Ta2TiSiC4 (space group P3m1) | PET-OMat-S (machine-learned potential) | unit cell volume 104.6 Å³ | number of atoms in the cell 8 | volume per atom 13.08 Å³
Nb2RuCu (space group I4/mmm) | DFT (r2SCAN) | unit cell volume 121.8 Å³ | number of formula units Z 2
Ag4Ga3 (space group I4mm) | MACE-MPA-0 (machine-learned potential) | unit cell volume (Z = 2) 251.3 Å³ | volume per atom 17.95 Å³
CoNi7 (space group Fm-3m) | hybrid DFT (HSE06) | unit cell volume (Z = 4) 350.5 Å³ | volume per atom 10.95 Å³
H8Si12C4O23F2 (space group P1) | DFT (r2SCAN) | cell volume 613.0 Å³ | number of formula units Z 1
VB4 (space group C2/m) | PET-MAD-S 1.6 (machine-learned potential) | cell volume (Z = 2) 76.48 Å³
Ni4PdCu3 (space group P2/c) | DFT (r2SCAN) | cell volume (16 atoms) 183.7 Å³
Co2GaGe2 (space group P-3m1) | DFT (r2SCAN) | unit cell volume 67.15 Å³ | number of formula units Z 1
Zn7S2Se2Te3 (space group C2/m) | DFT (r2SCAN) | unit cell volume (28 atoms) 571.6 Å³
pyrite-type TiO2 (space group Pa-3) | GFN1-xTB (tight binding) | conventional cell volume (12 atoms) 102.6 Å³
Al2TeSe2 (space group P1) | PET-OMat-S (machine-learned potential) | volume of the conventional unit cell (10 atoms) 285.6 Å³
sudovikovite (PtSe2) | DFT-LDA | volume of the unit cell (3 atoms) 57.55 Å³ | volume per atom 19.18 Å³
SrCa2Sb2 (space group P-3m1) | r²SCAN+rVV10 | volume of the unit cell 179.7 Å³ | number of atoms in the cell 5
BaCu2As2 (space group I4/mmm) | CHGNet 0.3.0 (machine-learned potential) | conventional cell volume 207.9 Å³ | number of formula units Z 2
NiS (space group P42/m) | DFT (r2SCAN) | unit cell volume 230.9 Å³ | number of atoms in the cell 16 | volume per atom 14.43 Å³
Dy15Mg2I16Cl31 (space group P1) | optB86b-vdW | volume of the conventional unit cell 2153 Å³ | number of formula units Z 1